compound; space group; method; mean interband ε2 from 800 to 2500 nm
La5In4Sn; P4/mmm; r2SCAN meta-GGA; 38
CaNiCN; No. 129; r2SCAN meta-GGA; 17
VCr₃Al₂; No. 99; r2SCAN meta-GGA; 18
La6SiAs2S3; C2/m; r2SCAN+rVV10; 3.3
TaWNi6; Pmm2; r2SCAN meta-GGA; 34
Sc₂Pt₂Ga₃Si; No. 8; r2SCAN meta-GGA; 26
HfZr₅Ru₄; No. 123; r2SCAN meta-GGA; 41
YRuB4; Pbam; r2SCAN meta-GGA; 20
Mg₃Sn₂; No. 167; r2SCAN meta-GGA; 13
Pd₅AgGe; No. 123; r2SCAN meta-GGA; 34
Mn5Co; P4/mmm; r2SCAN meta-GGA; 26
Zr₂V₂C₃; No. 12; r2SCAN meta-GGA; 32
Sc3TiPt12; P4/mmm; r2SCAN meta-GGA; 25
Sc2Pd3Sn; P-3m1; r2SCAN meta-GGA; 42
Sc₄AgGa₃; No. 123; r2SCAN meta-GGA; 27
CoRh₄ZnGa₂; No. 123; r2SCAN meta-GGA; 28